Computed values

| Crystal | Symmetry | Theory | Result |
|---|---|---|---|
| ScHf5N5 | C2/m | r2SCAN | cell volume (22 atoms) 276.1 Å³; volume per atom 12.55 Å³ |
| Ba2FeS4 | P21/m | r2SCAN+rVV10 | unit cell volume (Z = 2) 360.4 Å³ |